| formula | space group | system | theory | result |
|---|---|---|---|---|
| WCs<sub>2</sub>O<sub>4</sub> | P-3m1 | - | r2SCAN | ε<sub>∞</sub> 2.65; min ω<sub>opt</sub>(Γ) -32 cm^-1; highest phonon frequency at Γ with the non-analytical term correction 948 cm^-1 |
| Al<sub>2</sub>Ni<sub>4</sub>Mg<sub>9</sub>O<sub>16</sub> | P4/mmm | - | r²SCAN+U | largest atom-resolved magnetic moment 1.65 μ_B; net magnetization 0.00 T; ferromagnetic stabilization energy relative to the lowest competing magnetic order -133.5 meV per magnetic atom |
| Ac<sub>3</sub>Ca<sub>2</sub>Na<sub>3</sub>S<sub>8</sub> | R-3m | - | r2SCAN | volume 26.4 A^3/atom |
| In<sub>2</sub>Pd<sub>3</sub>Ag<sub>3</sub>Au<sub>2</sub> | Pm | Pm ordered phase, 42% dissimilar pairs | PBE | density of electronic states g(E) within roughly 0.2 eV on either side of the Fermi level 0.304 states/eV per atom |
| MoSiC2 | P63mc | - | PBEsol | lowest Γ-point phonon frequency excluding acoustic modes (imaginary reported as negative) 75.89 cm^-1 |
| Ag<sub>2</sub>MgPm | R-3m | - | r2SCAN | density ρ 7.23 g/cc; D(E<sub>F</sub>) 0.86 per eV per atom |
| PbBaO<sub>2</sub> | Fdd2 | - | r2SCAN | computed min. direct gap 2.57 eV |
| CaC2 | I4/mmm | +2.4% biaxial strain in the (100) plane | r2SCAN | lowest Γ-point phonon frequency excluding acoustic modes (imaginary reported as negative) 228.1 cm^-1 |